r²SCAN+rVV10 run on Ia-3 In2O3(110) on P42/nmc ZrO2(100) finished: work of separation = 2.77 J/m², shortest distance across = 2.09 Å, interface dipole = 0.01 eV
DFT (PBEsol) run on F6 Sr1 W1 (P312, No. 149) finished: energy of formation = -2.8 eV/atom
DFT (r2SCAN) run on Ag2 F4 Sr1 (C2/m, No. 12) finished: elastic constant (C11) = 13.4 GPa, elastic constant (C12) = 10.7 GPa, elastic constant (C13) = 16.0 GPa, elastic constant (C22) = 63.2 GPa, elastic constant (C23) = 33.5 GPa, elastic constant (C33) = 48.0 GPa
DFT (r2SCAN) run on silicon pyrophosphate (P2₁/c, No. 14), at 600 K finished: lattice thermal conductivity = 10 W/(m K), isotopically pure lattice thermal conductivity = 10 W/(m K), lattice thermal conductivity in 100 nm grains = 7.3 W/(m K), lattice thermal diffusivity = 2.7 mm²/s, isochoric heat capacity = 3.64 MJ/(m³ K), heat capacity weighted anharmonic linewidth percent of frequency = 1.6
DFT (r2SCAN) run on SrCaYBiO6 (P222) finished: mean Bader basin volume (Sr) = 17.2 Å³, mean Bader basin volume (Ca) = 12.9 Å³, mean Bader basin volume (Y) = 12.0 Å³, mean Bader basin volume (Bi) = 12.1 Å³, mean Bader basin volume (O) = 15.2 Å³
r²SCAN+rVV10 shifted to the HSE06 gap run on Br2 I4 Tl2 Zr1 (C2/m, No. 12) finished: refractive index at long wavelengths = 2.34, electronic permittivity = 5.47, refractive index at 589 nm = 2.54, birefringence at long wavelengths = 0.093, birefringence at 589 nm = 0.149, onset of direct absorption at 1 per μm = 2.80 eV
r²SCAN+U run on Cr1 Mg2 Nb2 O8 (P2₁/c, No. 14) (remark: the magnetic order is undecided) finished: largest atomic moment = 2.98 μB, magnetisation = 0.32 T, lead of parallel spins over the best other order = 0.0 meV per magnetic atom
DFT (r2SCAN) run on Y2MgCo5B2 (P4/mbm) finished: mean Bader basin volume (Y) = 13.4 Å³, mean Bader basin volume (Mg) = 5.8 Å³, mean Bader basin volume (Co) = 15.7 Å³, mean Bader basin volume (B) = 9.0 Å³